{"compound": "orthorhombic ordered Si0.5Sn0.5", "space_group": "Imm2", "method": "r2SCAN meta-GGA", "volume of the conventional unit cell [Å³]": 228.7, "number of atoms in the cell": 8}
{"compound": "BaPbSn2S4", "space_group": "C2/m", "method": "DFT (PBEsol)", "volume of the conventional unit cell [Å³]": 424.4, "number of atoms in the cell": 16}
{"compound": "Ag2Te2Se", "space_group": "C2/m", "method": "PET-MAD-S 1.6 (machine-learned potential)", "volume of the conventional unit cell (Z = 2) [Å³]": 266.8}
{"compound": "rhombohedral Ra3SeO6", "space_group": "R-3", "method": "r2SCAN meta-GGA", "volume of the conventional unit cell (hexagonal axes, 30 atoms) [Å³]": 507.0}
{"compound": "YHf4Ga4As", "space_group": "Pmmn", "method": "r2SCAN meta-GGA", "volume of the conventional unit cell (Z = 2) [Å³]": 393.8}
{"compound": "orthorhombic Cd2ZnSe3", "space_group": "Cmc2_1", "method": "PET-OMat-S (machine-learned potential)", "volume of the conventional unit cell [Å³]": 664.6, "number of atoms in the cell": 24, "volume per atom [Å³]": 27.69}
{"compound": "cubic ZrAu", "space_group": "Pm-3m", "method": "DFT (PBEsol)", "volume of the conventional unit cell (2 atoms) [Å³]": 38.78, "volume per atom [Å³]": 19.39}
{"compound": "monoclinic Ag2Au2SnPbO4", "space_group": "C2", "method": "HISS+SOC", "volume of the conventional unit cell (Z = 2) [Å³]": 349.5}
{"compound": "Mg3Au", "space_group": "P213", "method": "r2SCAN meta-GGA", "volume of the conventional unit cell (Z = 4) [Å³]": 349.0}
{"compound": "NbSn2", "space_group": "I4/mcm", "method": "DFT (PBEsol)", "volume of the conventional unit cell (12 atoms) [Å³]": 262.3}
{"compound": "monoclinic Lu2TaReN6", "space_group": "Pc", "method": "r²SCAN+rVV10", "volume of the conventional unit cell [Å³]": 232.6, "number of formula units Z": 2}
{"compound": "hexagonal LuIrBe", "space_group": "P6_3/mmc", "method": "DFT (PBEsol)", "volume of the conventional unit cell [Å³]": 194.6, "number of atoms in the cell": 12}
{"compound": "triclinic CaGe2O5", "space_group": "P-1", "method": "DFT (PBE)", "volume of the conventional unit cell [Å³]": 189.8, "number of atoms in the cell": 16, "volume per atom [Å³]": 11.86}
{"compound": "Ca2Pd3B", "space_group": "R-3m", "method": "r2SCAN meta-GGA", "volume of the conventional unit cell (hexagonal axes) [Å³]": 298.3, "number of formula units Z": 3}
{"compound": "monoclinic Sr2HfPtO6", "space_group": "C2/m", "method": "MACE-MPA-0 (machine-learned potential)", "volume of the conventional unit cell [Å³]": 266.5, "number of atoms in the cell": 20}
{"compound": "orthorhombic Mg2HgZnTe4", "space_group": "Pmm2", "method": "DFT-LDA", "volume of the conventional unit cell [Å³]": 248.8, "number of formula units Z": 1, "volume per atom [Å³]": 31.10}